Calculated properties

Task: estimate the r2SCAN+rVV10 result for Au2CsAsSe4 [I222, #23].
Answer: cell volume V (16 atoms) 493.8 Å³

Task: estimate the PET-OMAD-S (machine-learned potential) result for AlGaAg2Y [P4/nmm, #129].
Answer: cell volume 191.2 Å³ and number of atoms in the cell 10

Task: estimate the LDA result for ZrN [P63/mmc].
Answer: unit cell volume (4 atoms) 45.81 Å³ and volume per atom 11.45 Å³

Q: What does PET-OMat-S (machine-learned potential) give for NiPtCoMn [Pmmm, #47]?
A: The unit-cell volume (4 atoms) is 50.07 Å³.

Task: estimate the PBEsol+D3(BJ) result for rocksalt GeC [Fm-3m, #225].
Answer: cell volume (8 atoms) 79.89 Å³ and volume per atom 9.986 Å³

Task: estimate the r2SCAN result for TeSe3 [R-3c, #167].
Answer: cell volume V (hexagonal axes, Z = 6) 603.1 Å³ and volume per atom 25.13 Å³

Q: What does r2SCAN give for CsMgCuC4 [I-4m2]?
A: The cell volume V is 292.6 Å³, the number of formula units Z is 2 and the volume per atom is 20.90 Å³.

Task: estimate the HSE06 result for Rb3ClBr2 [P-3m1, #164].
Answer: volume of the conventional unit cell 243.1 Å³ and number of atoms in the cell 6

Task: estimate the SevenNet-l3i5 (machine-learned potential) result for Pd3Pt3Zr2 [Pmmm, #47].
Answer: unit cell volume 132.4 Å³ and number of formula units Z 1

Task: estimate the SCAN result for Mg2PBr [P3m1].
Answer: unit cell volume (4 atoms) 91.06 Å³ and volume per atom 22.77 Å³

Task: estimate the optB88-vdW result for Zr3Se4Te2 [P-3m1].
Answer: cell volume V 248.1 Å³ and number of formula units Z 1

Q: What does LDA give for Ga3YN4 [I-42m, #121]?
A: The unit cell volume (Z = 2) is 201.4 Å³.

Q: What does r2SCAN+rVV10 give for ZnCs2Te2 [Ibam, #72]?
A: The cell volume (20 atoms) is 838.0 Å³ and the volume per atom is 41.90 Å³.

Q: What does r2SCAN give for PtYGe [Pnma, #62]?
A: The unit-cell volume is 232.4 Å³ and the number of atoms in the cell is 12.

Q: What does PBEsol give for MnCs2Cl6 [Fm-3m, #225]?
A: The unit cell volume is 1037 Å³, the number of atoms in the cell is 36 and the volume per atom is 28.80 Å³.

Q: What does r2SCAN+rVV10 give for TiZrC2 [R-3m, #166]?
A: The volume of the conventional unit cell (hexagonal axes, 12 atoms) is 139.1 Å³ and the volume per atom is 11.59 Å³.